tetragonal ZrNiGe₂ (zirconium nickel germanide) (space group P4/nmm, tetragonal)
functional: r²SCAN
unit cell volume (Z = 2): 129.4 Å³